{"formula": "hexagonal HfZrAsP", "sg": "No. 186", "xc": "r²SCAN", "bulk modulus B [GPa]": 140}